DFT results

Calculations on the corundum-type Ta2Mg4O9(0001) surface (Mg-terminated, with 3 O beneath) with r²SCAN yield an outer atoms move out from slab middle (Mg) of -0.63 Å.